Formula & Space group & Case & Method & Remark & Result & experiment \\
\hline
Hf2CrIn & P4/mmm, No. 123 & under uniaxial strain of +1.6% in the [100] direction & PET-OMat-S (machine-learned potential) & - & lowest Γ-point phonon frequency excluding acoustic modes (imaginary reported as negative) 76.98 cm^-1 & - \\
In2AlGaAs2Sb2 & Pm, No. 6 & +3% equibiaxial strain in (001), other strain components zero & r²SCAN & - & lowest Γ-point phonon frequency excluding acoustic modes (imaginary reported as negative) 47.30 cm^-1 & - \\
Na2BrI & R-3m, No. 166 & - & PBEsol & - & lowest Γ-point phonon frequency excluding acoustic modes (imaginary reported as negative) 59.75 cm^-1 & - \\
Ru2AuAl3 & Cmmm, No. 65 & - & HSE06 & - & lowest Γ-point phonon frequency excluding acoustic modes (imaginary reported as negative) 108.9 cm^-1 & - \\
LuInS2 & R3m, No. 160 & - & N12 & - & lowest Γ-point phonon frequency excluding acoustic modes (imaginary reported as negative) 34.22 cm^-1 & - \\
CdSc2HfO6 & P-6m2, No. 187 & - & SevenNet-0 (machine-learned potential) & - & lowest Γ-point phonon frequency excluding acoustic modes (imaginary reported as negative) -209.2 cm^-1 & - \\
Au2Al2SeS3 & C2, No. 5 & - & PBEsol & - & lowest Γ-point phonon frequency excluding acoustic modes (imaginary reported as negative) 32.23 cm^-1 & - \\
Ge2SeTe & R-3m, No. 166 & - & r²SCAN & - & lowest Γ-point phonon frequency excluding acoustic modes (imaginary reported as negative) -118.6 cm^-1 & - \\
Zr3TaN4 & Pmm2, No. 25 & - & PET-OMat-S (machine-learned potential) & - & lowest Γ-point phonon frequency excluding acoustic modes (imaginary reported as negative) 133.0 cm^-1 & - \\
FeIr2Rh & I-4m2, No. 119 & - & PET-OMat-S (machine-learned potential) & - & lowest Γ-point phonon frequency excluding acoustic modes (imaginary reported as negative) 134.2 cm^-1 & - \\
Ba2YZrO6 & C2/m, No. 12 & under biaxial strain of -1.2% in the (001) plane & MACE-MPA-0 (machine-learned potential) & - & lowest Γ-point phonon frequency excluding acoustic modes (imaginary reported as negative) 32.75 cm^-1 & - \\
Mg4IrCu & I422, No. 97 & at 2.5 GPa & vdW-DF-cx & - & lowest Γ-point phonon frequency excluding acoustic modes (imaginary reported as negative) 108.0 cm^-1 & - \\
In2Te & Cmcm & - & PET-OMat-S (machine-learned potential) & - & lowest Γ-point phonon frequency excluding acoustic modes (imaginary reported as negative) 21.83 cm^-1 & - \\
CoPt3 & C2/m & +3.6% biaxial strain in the (001) plane, other dimensions held & PBEsol & - & lowest Γ-point phonon frequency excluding acoustic modes (imaginary reported as negative) 71.41 cm^-1 & - \\
K2PtAs2 & Cmcm, No. 63 & - & MACE-MPA-0+D3(BJ) (machine-learned potential) & doubtful: it relaxed to a cell whose proportions differ from the given one's by over 8% & lowest Γ-point phonon frequency excluding acoustic modes (imaginary reported as negative) 54.04 cm^-1 & - \\
Cd2Al & Cmmm, No. 65 & at the lattice parameters of Zn2Al & HSE06 & - & lowest Γ-point phonon frequency excluding acoustic modes (imaginary reported as negative) 98.98 cm^-1 & - \\
Nb2O5 & C2/m, No. 12 & under uniaxial strain of +1.6% in the [100] direction & r²SCAN & - & lowest Γ-point phonon frequency excluding acoustic modes (imaginary reported as negative) 86.00 cm^-1; mean clamped-ion dielectric constant 3.942; long-wavelength index of refraction (isotropic average) 1.986 & unstrained Nb2O5 (B, C2/c): refractive index 2.64 (at 632.8 nm) \\
CdPb3S3Se & R3m & on the lattice of MgPb3S3Se & HSE06 & - & lowest Γ-point phonon frequency excluding acoustic modes (imaginary reported as negative) 39.83 cm^-1 & - \\
NiPtPd8Bi2 & C2/m, No. 12 & at 1.5 GPa & PBEsol & - & lowest Γ-point phonon frequency excluding acoustic modes (imaginary reported as negative) 72.90 cm^-1 & - \\
beta-GaS & P6_3/mmc, No. 194 & under uniaxial strain of +3% in the [11-20] direction, other dimensions fixed & SevenNet-0+D3(BJ) (machine-learned potential) & - & lowest Γ-point phonon frequency excluding acoustic modes (imaginary reported as negative) 24.03 cm^-1 & - \\
Ag7Au & C2/m, No. 12 & - & PBEsol & - & lowest Γ-point phonon frequency excluding acoustic modes (imaginary reported as negative) 56.22 cm^-1 & - \\
CsRbZnTe & F-43m, No. 216 & - & r²SCAN & - & lowest Γ-point phonon frequency excluding acoustic modes (imaginary reported as negative) 41.05 cm^-1; mean clamped-ion dielectric constant 5.751; long-wavelength index of refraction (isotropic average) 2.398; Δn (n_e − n_o) 0.000 & - \\
Ba2SrSc & P4mm, No. 99 & - & optB88-vdW & - & lowest Γ-point phonon frequency excluding acoustic modes (imaginary reported as negative) 46.75 cm^-1 & - \\
Mg7S2Se3Te2 & R3m, No. 160 & under biaxial strain of +2% in the (0001) plane & r²SCAN & - & lowest Γ-point phonon frequency excluding acoustic modes (imaginary reported as negative) 26.55 cm^-1 & - \\